Within LMBJ, C4Se6 (P2_1/c) is found to have a reciprocal of the direction-averaged inverse hole effective mass of 1.428 m₀.
Sr3Lu2Ag2O5Se2 (I4/mmm) was studied in DFT-PBEsol, where its reciprocal of the direction-averaged inverse hole effective mass equals 0.640 m₀, its GH equals 36.68 GPa, its E_Hill equals 96.38 GPa, its C11 equals 144.6 GPa and its C12 equals 93.06 GPa.